DFT results

With HSE06 with spin–orbit coupling, we obtain for electrons in NaPF6 [Fm-3m] a Seebeck coefficient at 300 K and a carrier concentration of 1e+18 cm⁻³ of -435 uV/K, a Seebeck coefficient at 300 K and a carrier concentration of 1e+19 cm⁻³ of -242 uV/K and a Seebeck coefficient at 300 K and a carrier concentration of 1e+20 cm⁻³ of -85 uV/K.
Calculations on YScCTe [P-3m1, no. 164] with DFT (r2SCAN) yield an unscreened plasma energy of the conduction electrons of 2.02 eV, a smallest eigenvalue of the unscreened plasma frequency tensor of 0.91 eV, an energy of the lowest-lying plasmon of 0.65 eV, a photon-energy span of the clear window above the plasmon of 0.00 eV, a fraction of incident sunlight absorbed by an opaque specimen of 63 % and a visible light transmittance of a 10 nm film of 38 %.
With r2SCAN+U, we obtain for Mg2CrV3O8 [R-3] (at 600 K) a median free path ℓ of the phonons that carry heat of 58 nm, a median velocity of the phonons responsible for heat conduction of 4.1 km s⁻¹ and a median heat-carrier lifetime of 10 ps.
Calculations on a-HfO₂ with a crystalline Zr₃MoC₄ metal gate, with 4.5 interfacial O atoms per nm² with r2SCAN with HSE06 band edges (remark: a learned potential made the glass; doubtful) yield a Schottky barrier Φp of 4.405 eV.
Calculations on LaThN₂I [P2₁/m, no. 11] with r2SCAN+rVV10 yield a conduction-band effective mass of 0.86 m₀.
With r2SCAN+rVV10, we obtain for amorphous Hf66Si21Al13 oxynitride with 10% N (remark: a learned potential made the glass; this method failed its lab check; its conductivities tend to be low) a harmonic Allen-Feldman heat conductivity at 300 K of 0.753 W/(m·K) and a thermal diffusivity D at T = 300 K of 0.312 mm²/s.
Calculations on C12H6N4 [P-1] with r2SCAN+rVV10 yield an average atomic basin volume of carbon from Bader analysis of 9.7 Å³, an average atomic basin volume of hydrogen from Bader analysis of 6.0 Å³ and an average atomic basin volume of nitrogen from Bader analysis of 18.5 Å³.
With r2SCAN+U, we obtain for AcFeO₃ [Imma, no. 74] a distance to the convex hull of 0.0 meV atom⁻¹, a theoretical density of 8.65 g/cm^3 and a ΔHf (incl. SOC) of -2.846 eV atom⁻¹.